Calculated properties

## rhombohedral La₂BiTe (space group R-3m)
r²SCAN+rVV10 results
density ρ: 7.27 g/cm^3
ΔE vs. competing phases: -1 meV atom⁻¹
cohesive energy Ec: 4.97 eV per atom
Fermi-level density of states: 0.46 per eV per atom

## CuSiSO2 (space group Pmc21), at 4 GPa
vdW-DF-C09 results
average DOS within approximately ±0.2 eV of the Fermi level: 0.429 states/eV per atom

## tetragonal CuScOTe (space group P4/nmm)
r2SCAN meta-GGA results
ε∞: 10.6
lattice contribution to the permittivity ε_latt: 21.1
refr. index: 3.25
birefringence magnitude: 0.187
below-gap reflectance: 0.280
electronic polarizability: 12.2 Å³ per formula unit

## orthorhombic La₆InGa₂ (space group Immm)
r2SCAN meta-GGA results
cell volume per atom: 32.8 Å3/atom

## Ga4As3P (space group P-43m), (100) surface, ending in half a plane of As over 2 Ga
r2SCAN meta-GGA results
outward displacement of the outermost As atoms relative to the slab centre: 0.06 angstrom

## tetragonal AgPt₂F₁₁ (space group I4/mcm)
r2SCAN meta-GGA results
electric field gradient Vzz at Ag: 7.57 ×10²¹ V/m²
asymmetry parameter of the electric field gradient at Ag: 0.00

## Ca2Ge (space group Fm-3m), Na on Ca's site
r²SCAN with HSE06 band edges results
remark: further charges may be stable
number of unpaired electrons in the 0 charge state: 1
number of unpaired electrons in the -1 charge state: 0.00

## P-4m2 InGaAs2(112) [zincblende (110)] on R-3m RbDyO2(0001)
r²SCAN+rVV10 with HSE06 band edges results
remark: 4f levels left out
VBO (film relative to the substrate): -0.271 eV
CBO (film relative to the substrate): -4.75 eV

## I4/mmm Hf3Te2(001) on Fm-3m AcH2(111)
r²SCAN+rVV10 results
ideal work of separation: 0.993 J m⁻²
minimum atom–atom distance between film and substrate: 3.03 angstrom
contact potential across the interface: 1.75 eV

## trigonal BaMgAu₂Ga₂ (space group P-3m1)
r2SCAN meta-GGA results
density of states at the Fermi level with spin-orbit coupling: 0.39 per eV per atom

## rhombohedral Ba₂ZnTeO₆(01-12) slab (space group R-3m), Ba termination above O, from the bulk band edges
r2SCAN meta-GGA results
VBM depth below vacuum: 4.74 eV

## triclinic C₇H₁₄N₂O₄ (space group P-1)
r²SCAN+rVV10 results
B/G ratio: 2.81
longitudinal wave velocity: 4.18 km s⁻¹
shear wave velocity: 2.06 km s⁻¹
mean sound velocity vm: 2.31 km s⁻¹
Debye temperature TD: 340 K
lower limit of lattice thermal conductivity: 1.1 W/m-K

## tetragonal AgZn₂(PO₄)₂ (space group I4cm)
HSE06 hybrid DFT results
computed energy band gap: 2.18 eV

## post-perovskite CaRhO₃
r2SCAN meta-GGA results
ħω_p: 1.82 eV
RMS Fermi velocity: 2.15 ×10⁵ m/s
product of electrical resistivity ρ and carrier mean free path λ: 35.8 ×10⁻¹⁶ Ω m²
smallest principal plasma frequency: 0.54 eV
plasma frequency along the direction where it is highest: 2.32 eV
ρλ product along the best axis: 22.0 ×10⁻¹⁶ Ω m²

## monoclinic TlAlTe₂ (space group C2/m)
r²SCAN+rVV10 results
ΔE_hull: 32 meV atom⁻¹
cohesive energy Ec: 3.29 eV per atom
density ρ: 6.28 g/cm^3
E_form (SOC): -0.478 eV per atom

## rhombohedral Sc₃SbTe₂ (space group R-3m)
r²SCAN+rVV10 results
E_f: -1.31 eV per atom

## orthorhombic Ce₂Cl₅F₂ (space group Cmmm)
r²SCAN+U results
magnetisation μ0M: 0.043 T

## monoclinic ordered Sr₀.₂₅Ca₀.₇₅ (space group C2/m)
r2SCAN meta-GGA results
average QTAIM atomic volume of Sr: 34.5 Å^3
average QTAIM atomic volume of Ca: 50.3 Å^3

## rhombohedral Cd₄Zn₃S₅Te₂ (space group R3m), -1% biaxial strain in the (0001) plane
DFT (PBEsol) results
softest optical mode frequency at q = 0 (negative if unstable): 16.00 1/cm

## orthorhombic Sc₆Rh₅Pd (space group Immm)
r2SCAN meta-GGA results
hyperbolic window width: 0.00 eV
interband ε2 averaged over 800–2500 nm: 30

## rhombohedral ZrTi₂Zn₉ (space group R-3m)
r2SCAN meta-GGA results
elastic shear modulus: 69.1 GPa
Young's modulus (Y): 173 GPa
Poisson's ratio (μ): 0.25
density ρ: 7.15 g/cm^3
bulk modulus: 116 GPa
elastic anisotropy index Aᵁ: 0.08

## Fm-3m TaN(100) on P63/mmc LaSeF(0001)
r²SCAN+rVV10 results
minimum atom–atom distance between film and substrate: 2.68 angstrom
dipole-induced potential shift at the interface: -1.18 eV

## rhombohedral Eu₃Au₂ (space group R-3)
r2SCAN meta-GGA results
nearest-neighbour Eu–Au distance: 3.07 angstrom

## P6₃/mmc Cr₂AlC(0001) deposited on Pnma LaRhO₃(110)
r²SCAN+rVV10 results
minimum atom–atom distance between film and substrate: 1.76 angstrom
dipole-induced potential shift at the interface: 0.95 eV

## rhombohedral W₄N₈H₇ (space group R3m)
rev-vdW-DF2 results
cell volume per atom: 8.4 Å3/atom

## LaGaTe2 (space group R-3m)
r²SCAN+rVV10 results
electric field gradient Vzz at La: 0.111 ×10²¹ V/m²
asymmetry parameter of the electric field gradient at La: 0.00
La NQCC (absolute value): 0.555 MHz
highest nuclear quadrupole resonance frequency of lanthanum: 0.119 MHz
electric field gradient Vzz at Ga: 0.39 ×10²¹ V/m²
asymmetry parameter of the electric field gradient at Ga: 0.00

## Nb10SnPb (space group C2/m), -0.75% uniaxial strain along [100]
r2SCAN meta-GGA results
softest optical mode frequency at q = 0 (negative if unstable): 63.19 1/cm

## monoclinic Ca₄Hf₄O₁₁ (space group Pm)
r2SCAN meta-GGA results
computed nonpolar reference bandgap: 0.81 eV

## GaGe2Bi (space group I-42d)
r²SCAN+rVV10 results
ħω_p: 1.52 eV
RMS Fermi velocity: 5.64 ×10⁵ m/s
product of electrical resistivity ρ and carrier mean free path λ: 127 ×10⁻¹⁶ Ω m²
smallest principal plasma frequency: 1.49 eV
plasma frequency along the direction where it is highest: 1.53 eV
ρλ product along the best axis: 125 ×10⁻¹⁶ Ω m²

## orthorhombic BaB₂S₃O₁₃ (space group Pnma)
r2SCAN meta-GGA results
VB1–VB2 splitting: 0.00 eV

## monoclinic CuZn₃O₃ (space group Cm)
r2SCAN meta-GGA results
cell volume per atom: 11.8 Å3/atom

## rhombohedral CaAu₄As₂ (space group R-3m)
PET-MAD-S 1.6 (machine-learned potential) results
softest optical mode frequency at q = 0 (negative if unstable): -36.43 1/cm